formula & space group & theory & absorption cross section per unit volume of a small sphere in water from 400 to 700 nm [μm²/μm³] & absorption cross section per unit volume of a small sphere in water from 700 to 1350 nm [μm²/μm³] \\
\hline
CrAlB & Cmcm & r²SCAN & 7.9 & 2.4 \\
Au3Sn2Bi & P21/m & r²SCAN & 8.3 & 1.8 \\
Hf$_{3}$PdAu$_{2}$Al$_{3}$ & P-62m & r²SCAN & 13 & 4.5 \\
Ba$_{2}$RhPtN & P4/mmm & r²SCAN+rVV10 & 18 & 5.3 \\